formula; space group; system; theory; remark; result
BaZnCr₂O₈; R-3; conduction electrons; r2SCAN + spin-orbit coupling; The electrons are so heavy that they may hop rather than move in bands, which the calculation assumes; "thermoelectric power at 300 K and a carrier density of 1e+18 cm⁻³ -761 μV K⁻¹; thermoelectric power at 300 K and a carrier density of 1e+19 cm⁻³ -563 μV K⁻¹; thermoelectric power at 300 K and a carrier density of 1e+20 cm⁻³ -364 μV K⁻¹; thermoelectric power at 300 K and a carrier density of 1e+21 cm⁻³ -167 μV K⁻¹"
K₂PbP₄O₁₂; I-4; conduction electrons; HSE06 + spin-orbit coupling; -; "thermoelectric power at 300 K and a carrier density of 1e+18 cm⁻³ -602 μV K⁻¹; thermoelectric power at 300 K and a carrier density of 1e+19 cm⁻³ -404 μV K⁻¹; thermoelectric power at 300 K and a carrier density of 1e+20 cm⁻³ -212 μV K⁻¹; thermoelectric power at 300 K and a carrier density of 1e+21 cm⁻³ -58 μV K⁻¹"
Ag₃SnP₇; P2₁/m; conduction electrons; r2SCAN + spin-orbit coupling; The undoped crystal's own electrons and holes change the coefficient by 10 μV/K or more up to 10¹⁹ per cm³ at 900 K, and the second set's often at heavier doping and lower temperature too. Those values hang on the gap, and on giving electrons and holes the same relaxation time. r2SCAN usually makes a gap too narrow. HSE06 gives these bands a gap of 1.09 eV; "thermoelectric power at 300 K and a carrier density of 1e+18 cm⁻³ -466 μV K⁻¹; thermoelectric power at 300 K and a carrier density of 1e+19 cm⁻³ -273 μV K⁻¹; thermoelectric power at 300 K and a carrier density of 1e+20 cm⁻³ -112 μV K⁻¹; thermoelectric power at 300 K and a carrier density of 1e+21 cm⁻³ -31 μV K⁻¹"
LaZnSn; P6₃/mmc; hole-type charge carriers; HSE06 + spin-orbit coupling; -; "thermoelectric power at 300 K and a carrier density of 1e+18 cm⁻³ -17 μV K⁻¹; thermoelectric power at 300 K and a carrier density of 1e+19 cm⁻³ -17 μV K⁻¹; thermoelectric power at 300 K and a carrier density of 1e+20 cm⁻³ -18 μV K⁻¹"